Simulation summary

Q: What does r²SCAN give for MgZn4Se3Te2 in R3m?
A: The electron effective mass m* is 0.14 m_0.

Q: What does r2SCAN+rVV10 give for K4ZnP2 in R-3m?
A: The electron effective mass m* is 0.30 m_0.

Task: estimate the r2SCAN+D3(BJ)-ATM result for monoclinic C4H10N4Se2 in P21/c, #14.
Answer: electron effective mass m* 1.13 m_0

Task: estimate the r²SCAN result for PbScO2F in P21/m.
Answer: electron effective mass m* 0.80 m_0

Q: What does r2SCAN+U+rVV10 give for trigonal LiTl2CrCl6 in P-3m1, #164?
A: The electron effective mass m* is 3.60 m_0.

Task: estimate the r2SCAN+U result for tetragonal AcMnO4 in I41/amd, #141.
Answer: electron effective mass m* 4.60 m_0

Q: What does r2SCAN+rVV10 give for rhombohedral Ba3As2S8 in R-3m, #166?
A: The electron effective mass m* is 0.30 m_0.

Q: What does r²SCAN give for monoclinic strontium carbonate in C2/m, #12?
A: The electron effective mass m* is 0.73 m_0.

Q: What does rMGGAC give for tetragonal KNaMnH6 in P4/nmm, #129?
A: The electron effective mass m* is 1.65 m_0.

Q: What does r2SCAN+rVV10 give for triclinic C13H14N2O in P-1, #2?
A: The electron effective mass m* is 3.50 m_0.

Task: estimate the r2SCAN+rVV10 result for monoclinic Cs3VO3Se in P21/m, #11.
Answer: electron effective mass m* 3.90 m_0

Task: estimate the r²SCAN result for orthorhombic BaBiO2I in Cmcm, #63.
Answer: electron effective mass m* 0.64 m_0

Task: estimate the r²SCAN result for tetragonal strontium niobium oxynitride in P42/mcm, #132.
Answer: electron effective mass m* 0.40 m_0

Task: estimate the GGA-PBEsol result for triclinic Ir4Bi3SbP4 in P1, #1 (remark: doubtful: the gap is so narrow that the bands may be inverted).
Answer: electron effective mass m* 0.29 m_0

Q: What does r2SCAN+U give for cubic Fr3CrF6 in Fm-3m, #225?
A: The electron effective mass m* is 3.60 m_0.

Q: What does r²SCAN give for orthorhombic Na5TlO4 in Pbca, #61?
A: The electron effective mass m* is 0.42 m_0.